Within PW91, Fe9Pt2Pd in P4/mmm (remark: another spin order may be lower) is found to have a net moment of 25.22 μB per formula unit.
the titanium silicide Ti2Si in #180 was studied in DFT (r2SCAN), where its net moment equals 0.01 μB per formula unit.